| compound | space group | theory | result |
|---|---|---|---|
| α-MgPd3 | I4/mmm | DFT-r2SCAN | magnesium electric field gradient (Vzz) 0.03 ×10²¹ V/m² |
| AgCrO4 | P21/c | DFT-r2SCAN | silver electric field gradient (Vzz) -7.71 ×10²¹ V/m²; silver electric field gradient (EFG) asymmetry parameter 0.49; chromium electric field gradient (Vzz) -2.17 ×10²¹ V/m²; chromium electric field gradient (EFG) asymmetry parameter 0.57; magnitude of CQ(Cr) 7.86 MHz; frequency of the uppermost Cr NQR line 4.14 MHz |
| C12H13BrO2 | C2 | r²SCAN+rVV10 | bromine electric field gradient (Vzz) 72.8 ×10²¹ V/m²; bromine electric field gradient (EFG) asymmetry parameter 0.13; magnitude of CQ(Br) 543 MHz; frequency of the uppermost Br NQR line 272 MHz |
| AuGaBi3 | Ima2 | r²SCAN+rVV10 | gallium electric field gradient (Vzz) 10.0 ×10²¹ V/m²; gallium electric field gradient (EFG) asymmetry parameter 0.92; magnitude of CQ(Ga) 41.5 MHz; frequency of the uppermost Ga NQR line 23.5 MHz |